Calculated properties

SrPbBrCl3 in No. 31
functional: r2SCAN+rVV10
cell volume: 326.0 Å³
number of atoms in the cell: 12

ZrRhPdCo in Pmmm
functional: OFR2
volume of the unit cell: 58.57 Å³
number of formula units Z: 1

VCo3Al2 in No. 123
functional: DFT-HSE06
unit cell volume: 71.47 Å³
number of formula units Z: 1

Cu2CdIn2Se3S2 in No. 8
functional: DFT-HSE06
unit cell volume: 485.1 Å³
number of atoms in the cell: 20
volume per atom: 24.26 Å³

MgIn2SiN4 in I-42m
functional: DFT-PBEsol
cell volume V: 206.5 Å³
number of formula units Z: 2
volume per atom: 12.91 Å³

Ca2FeI6 in No. 225
functional: SevenNet-l3i5 (machine-learned potential)
cell volume V: 1225 Å³
number of formula units Z: 4

CuCd4Se5 in No. 119
functional: r2SCAN+rVV10
cell volume V (Z = 2): 530.6 Å³

LiIrTe2 in No. 164
functional: DFT-r2SCAN
conventional cell volume (4 atoms): 88.20 Å³

GeBi2S2Te2 in No. 119
functional: DFT (LDA)
unit-cell volume: 400.8 Å³
number of atoms in the cell: 14
volume per atom: 28.63 Å³

KVSe2 in No. 194
functional: DFT-r2SCAN
unit-cell volume (8 atoms): 172.0 Å³

Au6Cd in No. 148
functional: PET-MAD-S 1.6 (machine-learned potential)
unit cell volume (hexagonal axes): 383.4 Å³
number of formula units Z: 3
volume per atom: 18.26 Å³

MgZn4Se3Te2 in No. 160
functional: DFT-r2SCAN
unit-cell volume (hexagonal axes): 776.4 Å³
number of formula units Z: 3

CuAgS4O10 in No. 2
functional: rVV10
volume of the conventional unit cell: 241.7 Å³
number of formula units Z: 1

Cu10ZnFe4Sn5S20 in No. 121
functional: DFT-r2SCAN
cell volume V (Z = 2): 1578 Å³
volume per atom: 19.73 Å³

chalcopyrite MgSiSb2
functional: DFT (LDA)
unit cell volume: 468.3 Å³
number of atoms in the cell: 16
volume per atom: 29.27 Å³

CsAc3Sb2Te2 in No. 166
functional: r2SCAN+rVV10
cell volume (hexagonal axes, 24 atoms): 1010 Å³

Hg6(PF6)Te4F3 in No. 87
functional: DFT-r2SCAN
volume of the conventional unit cell: 1886 Å³
number of atoms in the cell: 80

TaNb2Cr2Mo in Cmmm
functional: DFT-PBEsol
volume of the conventional unit cell: 181.0 Å³
number of atoms in the cell: 12

SrVO3 in No. 11
functional: MACE-MPA-0 (machine-learned potential)
remark: doubtful: it relaxed to a cell whose proportions differ from the given one's by over 8%
volume of the conventional unit cell: 166.0 Å³
number of atoms in the cell: 10

MnCoFeNi5 in P4/mmm
functional: MEAM (force field)
cell volume (8 atoms): 90.30 Å³
volume per atom: 11.29 Å³

In2Al2N3As in No. 8
functional: DFT-PBEsol
unit cell volume: 247.2 Å³
number of atoms in the cell: 16

Si3C2Ge in No. 20
functional: DFT-PBEsol
volume of the unit cell (24 atoms): 322.5 Å³

YNiGe in No. 62
functional: DFT-r2SCAN
cell volume V: 211.6 Å³
number of atoms in the cell: 12
volume per atom: 17.63 Å³

MgGe2O5 in No. 63
functional: DFT-PBE
cell volume V: 353.3 Å³
number of atoms in the cell: 32

PtCoAl2 in No. 225
functional: SevenNet-0 (machine-learned potential)
cell volume V: 208.5 Å³
number of atoms in the cell: 16

orthorhombic PdGe
functional: optPBE-vdW
volume of the unit cell (8 atoms): 134.7 Å³

Cs2Ca2PAs in Pmma
functional: DFT-PBEsol
unit cell volume: 416.3 Å³
number of atoms in the cell: 12

Ta2AlC MAX phase in No. 194
functional: vdW-DF-cx
unit-cell volume: 113.5 Å³
number of formula units Z: 2

WNi3P4 in P-6m2
functional: r2SCAN+rVV10
conventional cell volume (Z = 1): 102.7 Å³

CsLiTeO4 in No. 82
functional: DFT-PBE
cell volume V (Z = 2): 299.0 Å³

Fe5Ga3Si2 in Cmcm
functional: DFT-r2SCAN
volume of the conventional unit cell (Z = 4): 526.8 Å³

ZrNi2Al5 in No. 139
functional: DFT-r2SCAN
cell volume (16 atoms): 231.4 Å³